{"formula": "CaNi5Zn7", "sg": "Imm2", "xc": "r2SCAN", "real part of the dielectric function at 633 nm": -7.4, "imaginary dielectric function ε2(633 nm)": 18}
{"formula": "intermetallic Ag5GaAl", "sg": "Cmcm, No. 63", "xc": "r2SCAN", "real part of the dielectric function at 633 nm": -14, "imaginary dielectric function ε2(633 nm)": 18}
{"formula": "intermetallic Nb5Pt3", "sg": "Cmmm, No. 65", "xc": "r2SCAN", "real part of the dielectric function at 633 nm": -5.5, "imaginary dielectric function ε2(633 nm)": 27}
{"formula": "intermetallic HfNb2Sn", "sg": "P4/mmm, No. 123", "xc": "r2SCAN", "real part of the dielectric function at 633 nm": 2.0, "imaginary dielectric function ε2(633 nm)": 26}
{"formula": "intermetallic MnCu3", "sg": "Pm-3m, No. 221", "xc": "r2SCAN", "real part of the dielectric function at 633 nm": 1.1, "imaginary dielectric function ε2(633 nm)": 13}
{"formula": "MoRuRhIr", "sg": "Pmmm", "xc": "r2SCAN", "real part of the dielectric function at 633 nm": -9.4, "imaginary dielectric function ε2(633 nm)": 49}
{"formula": "Ti3N2", "sg": "R-3c", "xc": "r2SCAN", "real part of the dielectric function at 633 nm": 4.0, "imaginary dielectric function ε2(633 nm)": 20}
{"formula": "intermetallic BaSrAuAl", "sg": "R3m, No. 160", "xc": "r²SCAN+rVV10", "real part of the dielectric function at 633 nm": -7.3, "imaginary dielectric function ε2(633 nm)": 9.1}